DFT results

When CuMn5(PO4)4 (#4) is calculated with r²SCAN+U, the largest spin moment within a sphere is 4.23 μB, the mean spin splitting in the top 1 eV of filled states is 0.006 eV, the mean spin splitting in the bottom 1 eV of empty states is 0.00 eV and the best other order less best altermagnet is -0.2 meV per magnetic atom.
When ZnZr8N4 (#87) is calculated with r2SCAN meta-GGA, the resistivity times mean free path along worst axis is 40.5 ×10⁻¹⁶ Ω m².
We ran r²SCAN+rVV10 on amorphous SiO2–P2O5–Y2O3 (83 mol% SiO2, 10.5 mol% P2O5, 6.4 mol% Y2O3) (remark: a learned potential made the glass) and found that its density is 2.62 g/cm³.
When C10H16CoN2O4S4 (P21/c) is calculated with r²SCAN+rVV10 shifted to the HSE06 gap, the refractive index at long wavelengths is 1.76, the electronic permittivity is 3.09, the refractive index at 589 nm is 1.79, the birefringence at long wavelengths is 0.294, the birefringence at 589 nm is 0.320 and the Abbe number is 32.
We ran r2SCAN meta-GGA on NaCaCoH6 (#216) and found that its mean electron effective mass is 0.71 m_e.
We ran r²SCAN+rVV10 on C5H15Cl2NPW (#2) and found that its electron mass (at 9° from a) is 2.8 m_e, its electron mass (at 16° from [01−1]) is 8.5 m_e and its electron mass (at 16° from [111]) is 20 m_e.
When UP2S6 (#84) is calculated with r²SCAN+rVV10, the mean Bader basin volume (U) is 19.1 Å³, the mean Bader basin volume (P) is 10.7 Å³ and the mean Bader basin volume (S) is 30.1 Å³.
We ran DFT (PBEsol) on a (110) thin film of PtAuGa2 (about 9 Å thick (on the ordered crystal's own axes), with Al for the outermost Ga) and found that its mean distance to the nearest neighbour is 2.482 Å, its height between the outermost atoms is 7.560 Å and its distance from a replaced site to the nearest atom of the rest of the film is 2.431 Å.
We ran r²SCAN+rVV10 on SbAl4PAs4 (#44) (at 2 GPa) and found that its density of states within about 0.2 eV of the Fermi level is 0.240 states/eV per atom.
We ran r²SCAN+rVV10 on Tl3OsCl7 (#8) and found that its energy above hull is 86 meV/atom, its cohesive energy is 3.22 eV/atom, its density is 5.56 g/cm³ and its formation energy with spin-orbit coupling is -0.920 eV/atom.
We ran r²SCAN+rVV10 on monolayer MoS2 on ZrN(100) and found that its unrelaxed work of separation is 1.228 J/m², its spacing is 2.848 Å, its work function of the contact is 2.205 eV and its change of vacuum level on adding the sheet is 2.249 eV.
We ran r2SCAN meta-GGA on BaVTeO6 (#163) and found that its gap slope with pressure is 0.0 meV/GPa, its calculated gap slope with log volume is 0.00 eV, its calculated least direct gap slope with log volume is -0.14 eV, its log moment slope with log volume is 0.16 and its hydrostatic bulk modulus is 88.2 GPa.
When HgVCl2 (#164) is calculated with r²SCAN+U+rVV10, the energy above hull is 61 meV/atom, the density is 5.44 g/cm³ and the formation energy with spin-orbit coupling is -1.136 eV/atom.
When the HfRh3/O-terminated diamond(001) contact is calculated with r2SCAN meta-GGA, the interface energy is -2.69 J/m².
When Hf4AlSn (I422) is calculated with r2SCAN meta-GGA, the mean Bader basin volume (Hf) is 19.7 Å³, the mean Bader basin volume (Al) is 19.6 Å³ and the mean Bader basin volume (Sn) is 28.5 Å³.
We ran r²SCAN+rVV10 on CuSnP (#166) and found that its net magnetic moment is 0.00 μB/atom.